First-principles data

S-Ge-Se glass (30 at.% Ge and 30 at.% Se, balance S) / r²SCAN+rVV10 (remark: a learned potential made the glass; this method failed its lab check; its conductivities tend to be low) / Allen-Feldman thermal conductivity at 300 K: 0.165 W/(m K) / thermal diffusivity at 300 K: 0.129 mm²/s
Sn0.63Ga0.22Zn0.15O1.74 glass / r²SCAN+rVV10 (remark: a learned potential made the glass; this method failed its lab check; its conductivities tend to be low) / Allen-Feldman thermal conductivity at 300 K: 0.831 W/(m K) / thermal diffusivity at 300 K: 0.328 mm²/s